DFT results

Crystal, Symmetry, System, Theory, Remark, Result
cubic ordered GaAs₀.₇₅P₀.₂₅, "P4̄3m, No. 215", "vacancy on the As sublattice, in the growth that favours it most", r2SCAN with HSE06 band edges, -, ΔEf(q = +3) with the Fermi energy at the VBM 2.22 eV; ΔEf(q = +2) with the Fermi energy at the VBM 2.37 eV; ΔEf(q = +1) with the Fermi energy at the VBM 2.24 eV; ΔEf(q = 0) with the Fermi energy at the VBM 3.15 eV; ΔEf(q = -1) with the Fermi energy at the VBM 3.64 eV; ΔEf(q = -2) with the Fermi energy at the VBM 5.21 eV
CuAu-ordered GaAs₀.₅P₀.₅, -, "O dopant on a P site, in the growth that favours it most", r2SCAN with HSE06 band edges, further charges may be stable, ΔEf(q = +1) with the Fermi energy at the VBM 1.49 eV; ΔEf(q = 0) with the Fermi energy at the VBM 2.48 eV; ΔEf(q = -1) with the Fermi energy at the VBM 3.46 eV; ΔEf(q = -2) with the Fermi energy at the VBM 5.64 eV; ΔEf(q = -3) with the Fermi energy at the VBM 8.10 eV
orthorhombic CdGeN₂, "Pna2₁, No. 33", "Ge interstitial, in equilibrium with the phases into which the crystal would decompose", r2SCAN with HSE06 band edges, further charges may be stable, ΔEf(q = +1) with the Fermi energy at the VBM 3.92 eV
10H-SiC, "P3m1, No. 156", "vacancy on the C sublattice, site 1a at 0 0 0.48, in the growth that favours it most", r2SCAN with HSE06 band edges, -, ΔEf(q = +2) with the Fermi energy at the VBM 0.50 eV; ΔEf(q = +1) with the Fermi energy at the VBM 2.18 eV; ΔEf(q = 0) with the Fermi energy at the VBM 4.20 eV; ΔEf(q = -1) with the Fermi energy at the VBM 6.98 eV; ΔEf(q = -2) with the Fermi energy at the VBM 9.85 eV
monoclinic C₂H₄K₂N₂O₅, "P2₁/c, No. 14", "vacancy on the N sublattice, site 4e at 0.26 0.51 0.52, in equilibrium with the phases into which the crystal would decompose", r2SCAN+rVV10 with HSE06 band edges, -, ΔEf(q = +1) with the Fermi energy at the VBM -1.48 eV; ΔEf(q = 0) with the Fermi energy at the VBM 0.14 eV; ΔEf(q = -1) with the Fermi energy at the VBM 3.96 eV
BaAl2Sb2O7, R32, "F on O's site, site 3b at 0 0 0.5, in the growth that favours it most", r2SCAN with HSE06 band edges, -, ΔEf(q = +1) with the Fermi energy at the VBM -1.11 eV; ΔEf(q = -1) with the Fermi energy at the VBM 6.84 eV
tetragonal MgAs₄, "P4₁2₁2, No. 92", "Se dopant on an As site, site 8b at 0.02 0.9 0.13, in the growth that favours it most", r2SCAN with HSE06 band edges, -, ΔEf(q = +1) with the Fermi energy at the VBM 0.63 eV; ΔEf(q = 0) with the Fermi energy at the VBM 1.65 eV; ΔEf(q = -1) with the Fermi energy at the VBM 3.01 eV
tetragonal ordered Cd₀.₂Zn₀.₈Se, "I4̄m2, No. 119", "Li dopant on a Cd site, in the growth that favours it most", r2SCAN with HSE06 band edges, further charges may be stable, ΔEf(q = +1) with the Fermi energy at the VBM 1.23 eV; ΔEf(q = 0) with the Fermi energy at the VBM 0.81 eV; ΔEf(q = -1) with the Fermi energy at the VBM 0.97 eV
orthorhombic CaAl₄S₇, "Pmn2₁, No. 31", "vacancy on the Ca sublattice, in the growth that favours it most", r2SCAN with HSE06 band edges, further charges may be stable, ΔEf(q = +4) with the Fermi energy at the VBM 0.12 eV; ΔEf(q = +3) with the Fermi energy at the VBM -0.44 eV; ΔEf(q = +2) with the Fermi energy at the VBM -0.52 eV; ΔEf(q = +1) with the Fermi energy at the VBM 1.20 eV; ΔEf(q = 0) with the Fermi energy at the VBM 1.80 eV; ΔEf(q = -1) with the Fermi energy at the VBM 2.92 eV
orthorhombic Zn₂AlO₂N, "Cmc2₁, No. 36", "vacancy on the Zn sublattice, in equilibrium with the phases into which the crystal would decompose", r2SCAN with HSE06 band edges, -, ΔEf(q = +4) with the Fermi energy at the VBM 4.96 eV; ΔEf(q = +2) with the Fermi energy at the VBM 4.74 eV; ΔEf(q = +1) with the Fermi energy at the VBM 5.21 eV; ΔEf(q = -1) with the Fermi energy at the VBM 5.96 eV
LiGaW2O8, P2/c, "Tb on Li's site, in the growth that favours it most", r2SCAN with HSE06 band edges, -, ΔEf(q = +2) with the Fermi energy at the VBM -5.77 eV; ΔEf(q = +1) with the Fermi energy at the VBM -2.17 eV; ΔEf(q = 0) with the Fermi energy at the VBM 2.07 eV
orthorhombic ordered Mg₀.₅Zn₀.₅Se, "Pmc2₁, No. 26", "vacancy on the Zn sublattice, in the growth that favours it most", r2SCAN+rVV10 with HSE06 band edges, -, ΔEf(q = +3) with the Fermi energy at the VBM 1.62 eV; ΔEf(q = +2) with the Fermi energy at the VBM 1.34 eV; ΔEf(q = 0) with the Fermi energy at the VBM 2.64 eV; ΔEf(q = -1) with the Fermi energy at the VBM 2.99 eV; ΔEf(q = -2) with the Fermi energy at the VBM 4.57 eV
orthorhombic Cd₂BeO₃, "Cmc2₁, No. 36", "Pr dopant on a Cd site, in the growth that favours it most", r2SCAN with HSE06 band edges, further charges may be stable, ΔEf(q = +1) with the Fermi energy at the VBM -1.86 eV
monoclinic Bi₃SbTe₆, "P2₁/m, No. 11", "vacancy on the Te sublattice, site 2e at 0.75 0.25 0.22, in the growth that favours it most", r2SCAN+rVV10 with HSE06 band edges, further charges may be stable, ΔEf(q = +2) with the Fermi energy at the VBM -0.22 eV; ΔEf(q = +1) with the Fermi energy at the VBM 0.70 eV; ΔEf(q = 0) with the Fermi energy at the VBM 1.06 eV
rhombohedral MgCN₂, "R3̄m, No. 166", "Li dopant on a Mg site, in the growth that favours it most", r2SCAN with HSE06 band edges, further charges may be stable, ΔEf(q = 0) with the Fermi energy at the VBM 2.48 eV; ΔEf(q = -1) with the Fermi energy at the VBM 3.43 eV
GeSiSe3, C2/m, "N on Se's site, site 4i at 0.15 0 0.59, in the growth that favours it most", r2SCAN+rVV10 with HSE06 band edges, -, ΔEf(q = 0) with the Fermi energy at the VBM 2.58 eV; ΔEf(q = -1) with the Fermi energy at the VBM 2.69 eV